rubidium metaborate (RbBO2) [R-3c] by MACE-MPA-0 (a learned potential that was trained on PBE), at its own relaxed structure and not DFT's → volume of the unit cell (hexagonal axes, Z = 18) 1246 Å³
In4NP3 [R3m] by DFT (PBE) → volume of the unit cell (hexagonal axes, Z = 3) 570.3 Å³
Gd16Si8O39 [P1] by r2SCAN meta-GGA → volume of the unit cell 827.8 Å³, number of atoms in the cell 63
Al2Rh4NbTi [Pmm2] by PET-OMat-S (machine-learned potential) → volume of the unit cell 119.6 Å³, number of formula units Z 1